Computed values

r2SCANh run on SeO2 in P4_2/mbc finished: volume of the unit cell = 360.2 Å³, number of atoms in the cell = 24
SevenNet-l3i5 (machine-learned potential) run on In4Sb3N in P-43m finished: volume of the unit cell = 246.8 Å³, number of atoms in the cell = 8, volume per atom = 30.86 Å³
r2SCAN meta-GGA run on Nb3Mo2Rh in Cmmm finished: cell volume V (24 atoms) = 394.9 Å³
PET-OMAD-S (machine-learned potential) run on Al2NbRu3 in P4/mmm finished: conventional cell volume (Z = 1) = 83.85 Å³
PET-OMAD-S (machine-learned potential) run on half-Heusler ScPtSb finished: unit cell volume = 251.4 Å³, number of formula units Z = 4, volume per atom = 20.95 Å³
SevenNet-l3i5 (machine-learned potential) run on ScLa2AlO6 in R3 finished: unit cell volume (hexagonal axes, 30 atoms) = 408.5 Å³
DFT (PBEsol) run on MgTiIrZn in F-43m finished: unit-cell volume = 238.4 Å³, number of atoms in the cell = 16
r2SCAN+rVV10 run on Na3LaO3 in Pm-3m finished: unit cell volume = 114.2 Å³, number of atoms in the cell = 7, volume per atom = 16.32 Å³
PET-OMat-S (machine-learned potential) run on Ba2SrIn2As4 in C2/m finished: cell volume V (Z = 2) = 560.3 Å³
r2SCAN meta-GGA run on Fe2TiO5 in C2/c finished: volume of the conventional unit cell = 331.5 Å³, number of atoms in the cell = 32
WC run on TiSn2O6 in P-31m finished: conventional cell volume = 103.3 Å³, number of atoms in the cell = 9, volume per atom = 11.47 Å³
DFT-LDA run on Sn in Fm-3m finished: cell volume V (4 atoms) = 106.4 Å³